DFT results

orthorhombic Br4Cu2RbTl (I222) | r2SCAN+rVV10 | mean atoms-in-molecules (AIM) basin volume for Rb 26.3 Å3 | mean atoms-in-molecules (AIM) basin volume for Tl 30.9 Å3 | mean atoms-in-molecules (AIM) basin volume for Cu 18.6 Å3 | mean atoms-in-molecules (AIM) basin volume for Br 36.0 Å3